Task: estimate the r²SCAN+rVV10 result for La3Ac4Te8 [I4/mmm].
Answer: unit-cell volume 1139 Å³, number of atoms in the cell 30 and volume per atom 37.97 Å³

Q: What does r²SCAN+rVV10 give for 2H-VTe2?
A: The unit cell volume (Z = 2) is 157.0 Å³ and the volume per atom is 26.17 Å³.

Q: What does PET-OMAD-S (machine-learned potential) give for defect chalcopyrite CdAl2Te4?
A: The unit-cell volume (14 atoms) is 442.9 Å³ and the volume per atom is 31.63 Å³.

Task: estimate the r²SCAN result for TaNbO5 [I4/mmm].
Answer: cell volume V 1588 Å³ and number of formula units Z 16

Q: What does r²SCAN+rVV10 give for RbInBr4 [I41/a]?
A: The unit cell volume (Z = 4) is 877.7 Å³.

Q: What does r²SCAN give for Sc3Ni2Al4 [P-6]?
A: The conventional cell volume (9 atoms) is 149.0 Å³.

Q: What does HSE give for Na4CuI5 [R-3m]?
A: The volume of the unit cell (hexagonal axes) is 951.2 Å³, the number of atoms in the cell is 30 and the volume per atom is 31.71 Å³.

Task: estimate the r²SCAN+U+rVV10 result for RbMnBr2Cl [R-3m].
Answer: volume of the conventional unit cell (hexagonal axes, Z = 9) 1300 Å³